Simulation summary

Q: What does HSE06 give for In-doped Sc3Si5(11-20)/Si(001) interface (In on Si site) (1.12×10¹⁴/cm²) (remark: an idealized interface; the same calculation in r2SCAN failed its lab check)?
A: The substitutional impurity energy in the bulk of the silicon, referenced to the principal interfacial site is 1.14 eV, the relative energy (Si site in the 3rd Si atomic layer vs. main interface site) is 0.39 eV, the substitutional impurity energy in the second atomic plane of silicon, referenced to the principal interface site is 0.08 eV, the relative energy when substituting for Si in the first Si atomic layer (main interface site = 0) is 0.00 eV, the interstitial site energy at the interface, referenced to the main interface site is -0.04 eV and the E(Si site, bulk Sc3Si5) − E(main interface site) is -0.11 eV.

Q: What does r2SCAN give for Ti4SnSbN2 (P-6m2)?
A: The elastic constant C11 is 227 GPa, the elastic constant C12 is 139 GPa, the elastic constant C13 is 92.0 GPa, the elastic constant C33 is 253 GPa and the elastic constant C44 is 88.9 GPa.

Q: What does HSE06, as a correction to r2SCAN+U+rVV10 give for W2V2Ni6O17(0001) (R32)?
A: The E_vac − E_VBM (HSE06) is 10.09 eV and the HSE06 electron affinity of the most stable surface is 7.26 eV.

Q: What does HSE06 give for Nb on Zr's site in Lu4Zr3O12 (P1) (site 1a at 0.39 0.69 0.86) (remark: further charges may be stable)?
A: The (+1/0) defect level above the top of the valence band is 3.89 eV, the (+1/0) defect level below the bottom of the conduction band is 2.07 eV, the (0/-1) defect level above the top of the valence band is 4.89 eV, the (0/-1) defect level below the bottom of the conduction band is 1.07 eV, the (-1/-3) defect level above the top of the valence band is 5.41 eV and the (-1/-3) defect level below the bottom of the conduction band is 0.54 eV.